First-principles data

Formula  Symmetry  Case  Theory  Remark  Result
orthorhombic tantalum dioxyfluoride (TaO2F)  Imma, No. 74  electrons  r2SCAN+SOC  -  Seebeck coefficient (1e+18 cm⁻³ doping, 600 K) -614 μV K⁻¹; Seebeck coefficient (1e+19 cm⁻³ doping, 600 K) -419 μV K⁻¹; Seebeck coefficient (1e+20 cm⁻³ doping, 600 K) -242 μV K⁻¹; Seebeck coefficient (1e+21 cm⁻³ doping, 600 K) -112 μV K⁻¹
hexagonal Ti3Ir2Ge3  P-62m, No. 189  -  r²SCAN  -  d ln M/d ln V 3.56; incompressibility K 162 GPa
Y2ZnS4  Fd-3m  -  r²SCAN  -  high-frequency dielectric constant ε_∞ 5.81; vibrational part of the static dielectric constant 8.43; n 2.41; optical birefringence 0.000; optical reflectivity at photon energies below E_g 0.171; α_el 24.3 Å³ per formula unit
orthorhombic Mg2GaSbN4  Pmn21, No. 31  -  a search for surface states (r2SCAN+rVV10)  may differ on a face or cut of like energy  computed extent of unoccupied surface states into the band gap 0.00 eV; computed energy by which filled surface states extend into the bandgap 0.12 eV; computed energy range of the band gap covered by surface states 0.12 eV